DFT results

C18H16N2S4 [#14]
functional: r2SCAN+rVV10
CBM effective mass: 6.00 mₑ

strontium rhodium tantalum oxide (Sr4RhTaO8) [#65]
functional: DFT (r2SCAN)
CBM effective mass: 0.47 mₑ

La4OS4Cl2 [#36]
functional: DFT (r2SCAN)
CBM effective mass: 2.80 mₑ

silver calcium yttrium fluoride (AgCaYF6) [#143]
functional: HISS
CBM effective mass: 0.70 mₑ

Li2Ta2SeTe3 [P3m1], at 2 GPa
functional: DFT (r2SCAN)
CBM effective mass: 0.45 mₑ

Ca3SeC3 [P-6m2]
functional: DFT (r2SCAN)
CBM effective mass: 1.20 mₑ

Ca4K2Si8O21 [#2]
functional: DFT (r2SCAN)
CBM effective mass: 0.50 mₑ

Cs2YScS4 [P-3m1]
functional: DFT (r2SCAN)
CBM effective mass: 0.62 mₑ

scandium indium aluminum nitride (Sc3InAl2N6) [#38]
functional: DFT (r2SCAN)
remark: doubtful
CBM effective mass: 0.37 mₑ

silver chromium diselenide [#166]
functional: DFT (r2SCAN)
CBM effective mass: 0.61 mₑ

Al2TeS4 [#12], +1.5% shear, axes [010] and [100]
functional: GLLB-SC
CBM effective mass: 0.49 mₑ

SrGe2O5 [#2]
functional: DFT (r2SCAN)
CBM effective mass: 0.36 mₑ

tin hafnium oxide (SnHfO3) [#160]
functional: WC
CBM effective mass: 0.38 mₑ

francium cesium chloride (FrCs3Cl4) [#65]
functional: HSEsol
CBM effective mass: 0.39 mₑ

ordered TiI0.5Br1.5 [#31]
functional: r2SCAN+U+rVV10
CBM effective mass: 4.40 mₑ

barium cadmium tin oxide (BaCdSnO4) [#26]
functional: DFT (r2SCAN)
CBM effective mass: 0.32 mₑ